Calculated properties

DFT (PBEsol) gives TiGe [#194] a unit cell volume of 83.38 Å³ and a number of formula units Z of 2. DFT (r2SCAN) predicts that SrAg2Si2 [I4/mmm] has a unit cell volume of 201.9 Å³ and a number of atoms in the cell of 10. DFT (r2SCAN) gives Ni4Si3P9 [R3] a unit cell volume (hexagonal axes) of 714.7 Å³ and a number of formula units Z of 3. PBE+D3(BJ) gives ScLaTe3 [#156] a unit cell volume (5 atoms) of 189.3 Å³. DFT (r2SCAN) predicts that α-CrPO4 has a unit cell volume (Z = 12) of 851.0 Å³. DFT (r2SCAN) gives ordered ZnS0.5Se0.5 [#156] a unit cell volume (4 atoms) of 84.49 Å³ and a volume per atom of 21.12 Å³. DFT (r2SCAN) predicts that AgZr5Sb3 [#193] has a unit cell volume of 386.1 Å³ and a number of formula units Z of 2. rVV10 gives C26H12Br4GaS14 [#11] a unit cell volume (114 atoms) of 1796 Å³ and a volume per atom of 15.76 Å³. DFT-LDA predicts that SbAlAs2 [#156] has a unit cell volume of 108.4 Å³, a number of atoms in the cell of 4 and a volume per atom of 27.10 Å³. hybrid DFT (HSE06) gives MgHF [#46] a unit cell volume (24 atoms) of 254.0 Å³. MACE-MPA-0+D3(BJ) (machine-learned potential) gives Mo2S3Se [#11] a unit cell volume of 220.1 Å³ and a number of formula units Z of 2. DFT (r2SCAN) predicts that InAlZnO4 [#74] has a unit cell volume (Z = 4) of 309.7 Å³. DFT (r2SCAN) predicts that IrGa3 [P42/mnm] has a unit cell volume of 281.0 Å³ and a number of atoms in the cell of 16. BLYP predicts that RbTi2P3O12 [#167] has a unit cell volume (hexagonal axes, Z = 6) of 1498 Å³ and a volume per atom of 13.87 Å³. DFT (PBEsol) predicts that Ru4LuYGe2Si2 [#38] has a unit cell volume of 331.6 Å³ and a number of atoms in the cell of 20. DFT (r2SCAN) gives GaTi3Ge3TaO16 [#65] a unit cell volume (96 atoms) of 971.5 Å³. DFT (r2SCAN) predicts that MnAu3 [P63/mmc] (remark: not the ground state) has a unit cell volume of 136.2 Å³ and a number of formula units Z of 2. MACE-MPA-0 (machine-learned potential) gives Hf2ZrBa3O9 [#123] a unit cell volume (15 atoms) of 225.8 Å³. DFT (r2SCAN) predicts that TiPuBaO6 [#163] has a unit cell volume of 288.4 Å³ and a number of formula units Z of 2. DFT (r2SCAN) gives Ag3KTe2 [#12] a unit cell volume (Z = 4) of 671.8 Å³. hybrid DFT (HSE06) predicts that ZnWO4 [I41/a] has a unit cell volume (Z = 4) of 277.3 Å³ and a volume per atom of 11.55 Å³. DFT-LDA gives GeBiGaS4 [#160] a unit cell volume (hexagonal axes, 21 atoms) of 423.0 Å³. DFT (PBEsol) gives TiSnBa2O6 [#123] a unit cell volume (10 atoms) of 133.4 Å³. r2SCAN+D4 gives P4S13 [#1] a unit cell volume (17 atoms) of 508.0 Å³ and a volume per atom of 29.88 Å³.